{"formula": "V₂P₄S₁₃(001) slab", "sg": "P1̄", "case": "S termination above S", "xc": "r2SCAN+rVV10", "offset of occupied surface levels above the VB edge [eV]": 0.35, "half the trace of the surface stress tensor (tensile positive) [N/m]": 0.2}
{"formula": "IrPd₄Pt₄ intermetallic", "sg": "I4/mmm", "xc": "r²SCAN", "real part of the dielectric constant at a wavelength of 633 nm": -24, "imaginary part of the relative permittivity at 633 nm": 23}
{"formula": "scandium beryllium carbide (Sc₂Be₃C₃)", "sg": "P6₃/mmc", "case": "(0001) face", "xc": "r²SCAN", "VBM depth below vacuum [eV]": 3.38}
{"formula": "MgAu2F8", "sg": "C2/m", "case": "-4.5% biaxial strain in the (001) plane", "xc": "SevenNet-l3i5+D3(BJ) (machine-learned potential)", "lowest zone-center optical phonon frequency (negative if imaginary) [1/cm]": -44.84}
{"formula": "ZrPt₂Se₅Te", "sg": "Cm", "case": "sheet, 1 ML", "xc": "rVV10", "energy of cleavage [J/m^2]": 0.41}
{"formula": "strontium osmium fluoride (SrOsF₆)", "sg": "P1̄", "xc": "r²SCAN", "modulus of the Os atomic spin moment with SO coupling [μ_B]": 0.94}
{"formula": "POF", "sg": "Pna2₁", "xc": "r2SCAN+D3(BJ)", "remark": "doubtful: two programs disagree under rVV10", "cell volume per atom [Å^3/atom]": 16.2}
{"formula": "Y6Pt5Cu", "sg": "Immm", "xc": "r²SCAN", "reflectance at a wavelength of 450 nm [%]": 32, "reflectance at a wavelength of 550 nm [%]": 44, "reflectance at a wavelength of 633 nm [%]": 51, "reflectance at a wavelength of 650 nm [%]": 52}
{"formula": "NaAg(BF₄)₂", "sg": "R3̄", "xc": "r²SCAN", "theoretical lowest direct bandgap [eV]": 4.46}
{"formula": "Ca₈Rh₂Ag intermetallic", "sg": "Cm", "xc": "r²SCAN", "nearest-neighbour Ca–Rh distance [Å]": 2.89, "nearest-neighbour Ca–Ag distance [Å]": 3.16}
{"formula": "copper carbide (Cu₃C)", "sg": "R3̄c", "case": "lattice parameters set to Ni₃C values", "xc": "PBEsol", "density of states within about 0.4 eV of the Fermi energy [states/eV per atom]": 0.497}
{"formula": "C₅H₁₁NO₅S", "sg": "P1̄", "xc": "r2SCAN+rVV10", "bulk elastic modulus [GPa]": 16}
{"formula": "NaTiS₂ (sodium titanium disulfide)", "sg": "P3̄m1", "xc": "PBEsol+DMFT", "highest long-lived on-site d-electron moment in the paramagnetic (PM) phase [μ_B]": 0.371, "maximum instantaneous local moment of a d shell [μ_B]": 1.537, "quasiparticle mass enhancement 1/Z": 1.410}
{"formula": "C₁₀H₈O₆Zn", "sg": "C2/c", "xc": "r2SCAN+rVV10", "ratio of bulk to shear moduli (K/G)": 2.42, "longitudinal acoustic velocity [km s⁻¹]": 3.43, "S-wave velocity V_S [km s⁻¹]": 1.77, "mean acoustic wave velocity [km s⁻¹]": 1.98, "Θ_D [K]": 274, "κ_ph,min [W/mK]": 0.84}
{"formula": "strontium manganese sulfide (SrMn₂S₄)", "sg": "Fdd2", "xc": "r²SCAN", "first-order pressure coefficient of the electronic gap [meV/GPa]": -0.4, "theoretical band gap volume deformation potential [eV]": 0.02, "theoretical V(∂E_g^dir/∂V) [eV]": -0.23, "logarithmic derivative of the magnetic moment with respect to volume": 0.28, "K [GPa]": 49.6}
{"formula": "Rb2GeTeO6", "sg": "R3", "xc": "r2SCAN shifted to the HSE06 gap", "threshold energy for direct absorption of 1 per micrometer [eV]": 5.16, "theoretical optical absorption onset relative to E_g [eV]": 0.58, "threshold energy for direct absorption of 10 per micrometer [eV]": 5.47, "linear absorption coefficient (direct transitions, 589 nm) [per μm]": 0.00, "photovoltaic efficiency limit of a 0.5 μm film from direct optical transitions [%]": 0.0}
{"formula": "amorphous Al3O3N", "case": "interstitial Al, mean over sites", "xc": "HSE06", "remark": "this method failed its lab check in oxides; a learned potential made the glass", "effective on-site correlation energy U at charge +2 [eV]": -0.42}
{"formula": "Ba3Ga4O9", "sg": "P-1", "case": "holes", "xc": "HSE06 + SOC", "remark": "The holes are so heavy that they may hop rather than move in bands, which the calculation assumes", "Seebeck coefficient at 600 K and a carrier concentration of 1e+18 cm⁻³ [μV/K]": 794, "Seebeck coefficient at 600 K and a carrier concentration of 1e+19 cm⁻³ [μV/K]": 596, "Seebeck coefficient at 600 K and a carrier concentration of 1e+20 cm⁻³ [μV/K]": 397, "Seebeck coefficient at 600 K and a carrier concentration of 1e+21 cm⁻³ [μV/K]": 201}
{"formula": "potassium strontium iron chloride (KSrFeCl₅)", "sg": "C2/c", "xc": "r2SCAN+U+rVV10", "heat of formation [eV per atom]": -2.02}
{"formula": "Pm-3m ErMg(100) on I4/mmm WSi2(110), fit 3", "xc": "r2SCAN+rVV10", "work per unit area to separate the interface into two free surfaces [J/m^2]": 3.29, "shortest nearest-neighbor distance across the interface [Å]": 2.58, "V_CPD [eV]": -1.24}
{"formula": "manganese platinum fluoride (MnPtF₆)", "sg": "R3̄", "xc": "r2SCAN+U", "sum of the elastic compliance constants s11 and s12 at 0 K [1/TPa]": 41.7, "s13(0 K) [1/TPa]": -16.5, "s33(0 K) [1/TPa]": 27.0}
{"formula": "barium chromium sulfide (Ba₃CrS₅)", "sg": "P6₃/mcm", "xc": "r2SCAN+rVV10", "D(E_F) [per eV per atom]": 0.065}
{"formula": "lanthanum gold gallium germanide (LaAu₂GaGe)", "sg": "P4/nmm", "xc": "r²SCAN", "CIE 1976 lightness": 77, "a* coordinate in CIELAB color space": -1, "b*": 1, "chroma in the CIE L*a*b* colour space": 1}
{"formula": "rubidium actinium indium oxide (Rb₄Ac₃InO₈)", "sg": "R3̄m", "xc": "HSE06", "theoretical SOC-corrected band gap [eV]": 2.61}